Computed values

Formula	Symmetry	Method	Result
Nb2Ti2Ba3O12	Pn-3m, #224	DFT-HSE06	volume of the conventional unit cell 504.6 Å³; number of formula units Z 2
Co3Mn5	Cmmm, #65	r²SCAN+rVV10	volume of the conventional unit cell (16 atoms) 193.3 Å³
AgGaSe2	R-3m	rMS-RPBEl	volume of the conventional unit cell (hexagonal axes, Z = 3) 245.6 Å³
WZ InP	-	DFT-r2SCAN	volume of the conventional unit cell (4 atoms) 103.0 Å³
LaAuTe2	Pnnm	DFT-r2SCAN	volume of the conventional unit cell (Z = 2) 280.6 Å³; volume per atom 35.07 Å³
BeCdSeS	Pmm2	DFT-PBEsol	volume of the conventional unit cell (Z = 1) 81.58 Å³
DyTbTl2S4	P2/m, #10	r²SCAN+rVV10	volume of the conventional unit cell (Z = 1) 206.1 Å³
In4AuEu	Cmcm, #63	DFT-r2SCAN	volume of the conventional unit cell 597.8 Å³; number of formula units Z 4